DFT results

formula, space group, method, result
MoCrCoIr, Pmmm, r2SCAN, occupation n_5d per Ir atom 7.9; Ir 5d-band center vs. E_F (occupied states) -3.57 eV
rhombohedral Ti₄C₂ON, "R3̄m, rhombohedral", r2SCAN, occupation n_2p per N atom 4.2; N 2p-band center vs. E_F (occupied states) -4.94 eV
beta-ZrNiH, "Cmcm, orthorhombic", r2SCAN, occupation n_4d per Zr atom 3.2; Zr 4d-band center vs. E_F (occupied states) -2.70 eV; occupation n_3d per Ni atom 8.8; Ni 3d-band center vs. E_F (occupied states) -2.07 eV; occupation n_1s per H atom 1.2; H 1s-band center vs. E_F (occupied states) -6.10 eV
monoclinic Tl₃CrPu₂Se₆, "C2/m, monoclinic", r2SCAN+rVV10, occupation n_5f per Pu atom 5.3; centroid of the occupied Pu 5f PDOS (E_VBM = 0) -0.86 eV; occupation n_4p per Se atom 4.5; centroid of the occupied Se 4p PDOS (E_VBM = 0) -2.84 eV
NiIr5Ga4, P4/mmm, r2SCAN, occupation n_4p per Ga atom 2.2; Ga 4p-band center vs. E_F (occupied states) -5.49 eV
tetragonal Rb₂NaFeOF₅, "I4mm, tetragonal", r2SCAN+U, occupation n_2p per F atom 5.7; centroid of the occupied F 2p PDOS (E_VBM = 0) -2.25 eV
tetragonal CaCuAl₃, "I4mm, tetragonal", r2SCAN, occupation n_3d per Cu atom 9.7; Cu 3d-band center vs. E_F (occupied states) -3.56 eV; occupation n_3p per Al atom 2.5; Al 3p-band center vs. E_F (occupied states) -2.90 eV
orthorhombic ordered Hf₀.₇₅Ti₀.₂₅, "Pmm2, orthorhombic", r2SCAN, occupation n_5d per Hf atom 3.1; Hf 5d-band center vs. E_F (occupied states) -1.79 eV; occupation n_3d per Ti atom 2.8; Ti 3d-band center vs. E_F (occupied states) -1.34 eV